Calculations on K3PO3Se [P21/m] with r2SCAN shifted to the HSE06 gap yield a refractive index n for 589 nm light polarised at 47° to the c axis of 1.69, a refractive index along the b axis at 589 nm of 1.70 and a refractive index n at 33° from [100] (λ = 589 nm) of 1.82.
With HSE, we obtain for Cl_{O} in Pb4O(BO3)(PO4) [P21/c] (site 4e at 0.21 0.72 0.16) (remark: further charges may be stable) a (+/−) thermodynamic transition level above the valence band edge of 2.89 eV and a (+/−) thermodynamic transition level below the conduction band edge of 1.02 eV.
With r2SCAN+rVV10, we obtain for Fm-3m Au(111) on P3121 GaAsO4(01-12) a shortest film–substrate distance of 2.21 Å.
Calculations on Ni3Al on a SiO2 substrate with r2SCAN with HSE06 band edges (remark: a learned potential made the glass; doubtful) yield a hole Schottky barrier of 4.86 eV.
Calculations on a (01-12)-oriented CuRu3O12 surface [R3c] with r2SCAN+U yield an E_surf of 0.07 J m-2.
Calculations on RbFeSe2 [C2/c] with r2SCAN+rVV10 shifted to the HSE06 gap yield a theoretical absorption onset relative to the band gap of 0.25 eV, a photon energy hν at the 10 per micron onset of direct absorption of 2.69 eV, an α at 589 nm (direct transitions only) of 0.00 per μm and a photovoltaic efficiency limit of a 0.5 μm film from direct optical transitions of 13.9 %.
Calculations on the (H_{i}–P_{Ge}) defect complex in zinc-blende Si0.5Ge0.5 [F-43m] (an ordered alloy) with r²SCAN yield an Eb for (P_{Ge}–H_{i})^0 from P_{Ge}^+ + H_{i}^- (energy cost of separating the pair) of 0.80 eV.
With r²SCAN, we obtain for Fe6Ga [C2/m] a density ρ of 8.04 g cm⁻³, a formation energy with respect to competing phases of 1 meV per atom, a cohesive energy per atom of 4.48 eV/atom and a density of states at the Fermi energy of 0.51 per eV per atom.
Calculations on interstitial Li in UO3 [Pm-3m] with r2SCAN with HSE06 band edges (remark: The perfect crystal gains by a distortion that a defect or a carrier set off in another calculation, so it is probably unstable at 0 K, and these numbers are for the undistorted form) yield a zero-phonon line for hole capture in charge state 0 of 2.45 eV, a lattice reorganization energy λ (h⁺ capture, initial q = 0) of 0.43 eV, an average phonon energy for hole capture in charge state 0 of 96 meV, a lower bound to the Huang-Rhys S factor for hole capture at a centre in charge state 0 of 4.5, a ΔEb (classical, nonradiative hole capture, q = 0) of 2.40 eV and a peak photon energy emitted if hole capture by the 0 charge state is radiative of 2.03 eV.
Calculations on ordered Cd0.5Hg0.5InF5 [P-1] with GGA-PBEsol (remark: doubtful) yield a directional harmonic mean hole mass ⟨1/mh*⟩⁻¹ of 5.219 m₀.
Calculations on HfPd6Ga [P4/mmm] with r²SCAN yield a lightness in the CIE L*a*b* color space of 81, a redness (a*) of 2, a yellowness (b*) of -3 and a C* of 3.
Calculations on TiCuIn [Cmcm] with r²SCAN yield a 11 component of the elastic stiffness tensor in Voigt notation of 184 GPa, a 12 component of the elastic stiffness tensor in Voigt notation of 90.7 GPa, a 13 component of the elastic stiffness tensor in Voigt notation of 47.9 GPa, a 22 component of the elastic stiffness tensor in Voigt notation of 148 GPa, a 23 component of the elastic stiffness tensor in Voigt notation of 95.1 GPa and a 33 component of the elastic stiffness tensor in Voigt notation of 186 GPa.
With r2SCAN+SOC, we obtain for holes in In2AlAsSe3 [Cm] (remark: The undoped crystal's own electrons and holes change the coefficient by 10 μV/K or more up to 10¹⁸ per cm³ at 900 K, and the second set's often at heavier doping and lower temperature too. Those values hang on the gap, and on giving electrons and holes the same relaxation time. r2SCAN usually makes a gap too narrow. HSE06 gives these bands a gap of 1.36 eV) a Seebeck coefficient at 600 K and a carrier concentration of 1e+18 cm⁻³ of 653 μV/K, a Seebeck coefficient at 600 K and a carrier concentration of 1e+19 cm⁻³ of 455 μV/K, a Seebeck coefficient at 600 K and a carrier concentration of 1e+20 cm⁻³ of 257 μV/K and a Seebeck coefficient at 600 K and a carrier concentration of 1e+21 cm⁻³ of 72 μV/K.
With GGA-PBEsol, we obtain for Sr4CuAuBi2 [P4/nmm] (2 + 2 superlattice) a formation energy per atom of -0.65 eV/atom.
Calculations on ordered NiGe0.75Si0.25 [P21/m] with GGA-PBEsol yield a plasma energy ħω_p of 5.0 eV, a Fermi velocity vF (rms) of 0.67 ×10⁶ m/s, an ω_log of 19 meV, a root-mean-square phonon energy ħω_2 weighted by electron–phonon coupling of 23 meV, a product λ⟨ω²⟩ of electron-phonon coupling strength and mean-square phonon energy of 110 meV² and a λ-weighted median phonon energy of 19 meV.
Calculations on C6H12O2N2 [P-1] with r2SCAN+rVV10 yield a Bader partial charge averaged over C sites of 0.52 e, a Bader partial charge averaged over H sites of 0.18 e, a Bader partial charge averaged over O sites of -1.27 e and a Bader partial charge averaged over N sites of -1.36 e.